Computed values

ScAlGa6O12 (#1) (-0.75% isotropic strain within the (001) plane) was studied in HSE06, where its calculated band gap equals 4.31 eV.
In(TeO3)F (#14) was studied in r2SCAN+rVV10, where its static dielectric constant equals 10.9.
Ba3TiTc2O9 (#38) was studied in r2SCAN+U, where its density equals 6.79 g/cm³ and its energy above competing phases equals -1 meV/atom.
WRuP (#62) was studied in r2SCAN, where its density equals 13.02 g/cm³, its energy above competing phases equals 57 meV/atom, its cohesive energy equals 6.25 eV/atom and its states at Fermi level equals 0.70 per eV per atom.
Mg3O(CO3)2 (#189) was studied in HSEsol, where its calculated least direct gap equals 4.45 eV, its density equals 2.66 g/cm³ and its energy above competing phases equals 216 meV/atom.
ordered Mg2Sn0.25Ge0.75 (#221) was studied in PET-OMAD-S (machine-learned potential), where its bulk modulus equals 47 GPa.
SrIF (P4/nmm) was studied in r2SCAN+rVV10 (remark: no self-trapped carrier was found), where its electron self-trapping energy equals 0.00 eV.
Within r2SCAN+U+rVV10, MnBrCl2 (#12) is found to have a magnetic moment of 0.00 μB/atom.
Within r2SCAN, Tl2Zn3Se4 (#72) is found to have a volume of 25.6 Å³/atom.
Within r2SCAN+U, NiMo2O6 (#60) is found to have a volume of 10.9 Å³/atom.
ZrRu2Zn (Fm-3m) was studied in r2SCAN, where its width of the clear window above the lowest plasmon equals 0.00 eV, its width of the hyperbolic range of photon energy equals 0.00 eV, its chroma C* equals 7, its lightness L* equals 74, its redness a* equals -2 and its yellowness b* equals 7.
Sr18Dy7Ga5O36 (#147) was studied in HSE06, where its density equals 6.34 g/cm³.